DFT results

Within DFT-PBEsol, CrB-type niobium monoboride (+3% biaxial strain in the (010) plane) (remark: without LO-TO splitting) is found to have a highest phonon wavenumber at q = 0 (without LO–TO splitting) of 547 cm^-1.
triclinic PbAgCuSrSSe₃ (space group P1, no. 1) was studied in DFT-r2SCAN (remark: without LO-TO splitting), where its highest phonon wavenumber at q = 0 (without LO–TO splitting) equals 310 cm^-1.
rhombohedral Mo₂Sb₂O₁₁ (space group R3̄m, no. 166) was studied in r2SCAN+rVV10 (remark: has imaginary modes; without LO-TO splitting), where its highest phonon wavenumber at q = 0 (without LO–TO splitting) equals 1031 cm^-1.
rhombohedral ordered Sn₀.₇₅Ge₀.₂₅S (space group R3, no. 146) was studied in r2SCANh (remark: without LO-TO splitting), where its highest phonon wavenumber at q = 0 (without LO–TO splitting) equals 308 cm^-1.
Within PET-OMAD-S (machine-learned potential), rhombohedral Al₃Ga₄As₇ (space group R3m, no. 160) (remark: without LO-TO splitting) is found to have a highest phonon wavenumber at q = 0 (without LO–TO splitting) of 370 cm^-1.
Within PET-MAD-S 1.6 (machine-learned potential), monoclinic Zn₆S₂Se₃Te (space group Pm, no. 6) (remark: without LO-TO splitting) is found to have a highest phonon wavenumber at q = 0 (without LO–TO splitting) of 301 cm^-1.
Within DFT-r2SCAN, triclinic AuY₃S₆ (space group P1̄, no. 2) (remark: without LO-TO splitting) is found to have a highest phonon wavenumber at q = 0 (without LO–TO splitting) of 356 cm^-1.
monoclinic Ni₂F₅ (space group C2/m, no. 12) was studied in r2SCAN+U (remark: has imaginary modes; without LO-TO splitting), where its highest phonon wavenumber at q = 0 (without LO–TO splitting) equals 777 cm^-1.